Calculated properties

With r2SCAN meta-GGA, we obtain for TaRu3O8 (space group R-3, No. 148) an average DOS within approximately ±0.4 eV of the Fermi level of 0.668 states/eV per atom.